Computed values

r²SCAN run on BaCu(SeO₃)₂ (P2₁/c) finished: electron effective mass m* = 34.00 m₀
r2SCAN+U run on LiVO(CO₃) (P2₁/c) finished: occupation n_3d per V atom = 3.1, occupied V 3d band centre relative to the VBM = -2.19 eV, occupation n_2p per C atom = 1.4, occupied C 2p band centre relative to the VBM = -7.90 eV, occupation n_2p per O atom = 4.9, occupied O 2p band centre relative to the VBM = -4.76 eV
r²SCAN run on BaVN₂ (Cmce) finished: electron effective mass m* = 2.60 m₀
HSE06 + spin-orbit coupling run on Bi₂Sn₃Te₂S₄ (R3̄m), mobile holes (h⁺) finished: thermoelectric power at 300 K and a carrier density of 1e+18 cm⁻³ = 265 uV/K, thermoelectric power at 300 K and a carrier density of 1e+19 cm⁻³ = 300 uV/K, thermoelectric power at 300 K and a carrier density of 1e+20 cm⁻³ = 142 uV/K, thermoelectric power at 300 K and a carrier density of 1e+21 cm⁻³ = 23 uV/K
r²SCAN run on Ti₆TlSb (Pm3̄) finished: mass density = 7.09 g cm⁻³, decomposition energy (negative if stable) = 8 meV/atom, cohesive energy of the solid = 4.34 eV atom⁻¹, density of states at the Fermi energy = 1.04 per eV per atom
rVV10 run on Nb4MoS10 (R3m), neutral Nb vacancy (site 4 of 4), 45-atom cell, from the pure elements finished: defect formation enthalpy ΔH_f = 5.00 eV
r2SCAN with HSE06 band edges run on a-Al₂O₃ with a Nb₃Ni metal gate (remark: a learned potential made the glass; doubtful) finished: Schottky barrier height for holes = 4.484 eV
HSE06 + spin-orbit coupling run on KAgF₄ (I4/mcm), mobile holes (h⁺) finished: thermoelectric power at 900 K and a carrier density of 1e+18 cm⁻³ = 846 uV/K, thermoelectric power at 900 K and a carrier density of 1e+19 cm⁻³ = 648 uV/K, thermoelectric power at 900 K and a carrier density of 1e+20 cm⁻³ = 450 uV/K, thermoelectric power at 900 K and a carrier density of 1e+21 cm⁻³ = 252 uV/K
PBEsol+DMFT run on MnCo₂Ni₈ (C2/m) finished: maximum long-time d-shell magnetic moment in the paramagnetic phase = 3.354 Bohr magnetons, largest equal-time local magnetic moment of any d shell = 3.555 Bohr magnetons
r²SCAN run on KNa₂Tl₃F₆ (C2/m) finished: occupation n_3p per K atom = 6.0, occupied K 3p band centre relative to the VBM = -11.19 eV, occupation n_6s per Tl atom = 1.7, occupied Tl 6s band centre relative to the VBM = -2.77 eV, occupation n_6p per Tl atom = 0.6, occupied Tl 6p band centre relative to the VBM = -3.02 eV
r²SCAN run on Ca₂Cu (C2/m) finished: color coordinate L* = 86, color coordinate a* = 0.00, color parameter b* = 11, C* = 11
r2SCAN+U run on PbVF5 (I4/m) finished: average net Bader charge per Pb atom = 1.67 e, average net Bader charge per V atom = 2.12 e, average net Bader charge per F atom = -0.76 e